Simulation summary

Pt (Fm-3m, no. 225) by GFN1-xTB (tight binding) => volume of the conventional unit cell (4 atoms) 69.25 Å³
BaCsP (F-43m, no. 216) by DFT (LDA) => unit-cell volume 454.9 Å³, number of atoms in the cell 12
LiHo2In (Fm-3m) by DFT (r2SCAN) => unit cell volume 404.5 Å³, number of formula units Z 4
V4CoNi3Si4 (Pmm2) by PET-OMat-S (machine-learned potential) => conventional cell volume 164.0 Å³, number of formula units Z 1, volume per atom 13.67 Å³
GeSi (P-4m2, no. 115) by MS-B86bl => unit-cell volume 172.2 Å³, number of formula units Z 4
Ag3LiSe4Ti (P-43m, no. 215) by r2SCAN+D3(BJ)-ATM => unit cell volume 224.9 Å³, number of atoms in the cell 9
BCuO2 (I-42d, no. 122) by DFT (r2SCAN) => unit-cell volume (Z = 4) 128.3 Å³, volume per atom 8.020 Å³
La2S3 (Pnma) by revPBE+D3 => unit-cell volume (Z = 4) 481.2 Å³
Al6HfSc2Zr3 (P1, no. 1) by PET-MAD-S 1.6 (machine-learned potential) => unit cell volume 457.9 Å³, number of formula units Z 2, volume per atom 19.08 Å³
Ag24AuCa7F48 (Cmm2, no. 35) by DFT (r2SCAN) => volume of the unit cell (Z = 2) 2541 Å³
ZrSn2S5Se (P3m1) by r2SCAN+D3(BJ) => volume of the unit cell 210.9 Å³, number of formula units Z 1
Cu3In2Sn (Amm2, no. 38) by DFT-PBEsol => unit-cell volume 213.0 Å³, number of formula units Z 2, volume per atom 17.75 Å³
SnC (R3m) by PET-OMat-S (machine-learned potential) => unit-cell volume (hexagonal axes, 48 atoms) 787.3 Å³
BInSb2 (R3m, no. 160) by DFT (r2SCAN) => unit-cell volume (hexagonal axes, Z = 3) 315.4 Å³
Ba2SrF8 (C2/m) by DFT (r2SCAN) => cell volume 344.5 Å³, number of formula units Z 2
Ga4InP5 (Imm2, no. 44) by PET-OMAD-S (machine-learned potential) => cell volume 421.6 Å³, number of formula units Z 2, volume per atom 21.08 Å³
PdAl (P213) by EAM (force field) => cell volume V 128.7 Å³, number of formula units Z 4
ordered Hg0.75Cd0.25Se0.375S0.125Te0.5 (Pm, no. 6) by PET-OMat-S (machine-learned potential) => volume of the unit cell (16 atoms) 529.8 Å³
C2H6Cd (P21/c) by r2SCAN+D3(BJ) => unit cell volume 359.9 Å³, number of formula units Z 4, volume per atom 9.998 Å³
Pb2SeS (P4/mmm) by DFT-PBEsol => unit cell volume 108.1 Å³, number of formula units Z 1
Mg2MnCu3Sb2As (Imm2) by DFT (r2SCAN) => unit cell volume 333.4 Å³, number of atoms in the cell 18
Hf2LiTi (P4/mmm, no. 123) by MACE-MPA-0 (machine-learned potential) => cell volume V 80.87 Å³, number of atoms in the cell 4, volume per atom 20.22 Å³
BaNiO8S2 (R-3, no. 148) by DFT (LDA) => cell volume V (hexagonal axes, Z = 3) 422.7 Å³
AgBiCuO3 (Pc, no. 7) by SevenNet-0 (machine-learned potential) => unit cell volume (24 atoms) 360.9 Å³
Mg2S2SeZn (Cmc21, no. 36) by MS-B86bl (remark: doubtful: the cell isn't fully relaxed) => unit cell volume 560.5 Å³, number of atoms in the cell 24, volume per atom 23.35 Å³
Zr3Fe8Sn (R3m) by DFT (r2SCAN) => cell volume (hexagonal axes) 533.2 Å³, number of formula units Z 3, volume per atom 14.81 Å³
Mg3N2 (P63/mmc) by DFT (r2SCAN) => unit-cell volume (Z = 2) 125.1 Å³
NiTeZn (F-43m, no. 216) by hybrid DFT (HSE06) => conventional cell volume (12 atoms) 210.9 Å³
PtZn8 (I4/mmm, no. 139) by DFT-PBEsol => cell volume (Z = 2) 248.5 Å³
HfNi2Si2 (I4/mmm, no. 139) by r2SCAN+rVV10 => unit-cell volume 132.4 Å³, number of atoms in the cell 10
HfO7Si2Sn (C2, no. 5) by MACE-MPA-0 (machine-learned potential) => cell volume V (22 atoms) 288.4 Å³
CH3ClN4O4 (P21/c, no. 14) by r2SCAN+rVV10 => unit-cell volume 529.4 Å³, number of atoms in the cell 52